DFT results

BaAu2O4 (space group I41/a, #88), temp. 600 K by DFT-r2SCAN => median free path (heat carriers) 37 nm, median speed (heat carriers) 2.1 km/s, median lifetime (heat carriers) 15 ps